DFT results

FePd2Se2 (Ibam) by PET-OMat-S (machine-learned potential) → volume of the conventional unit cell (Z = 4) 323.0 Å³, volume per atom 16.15 Å³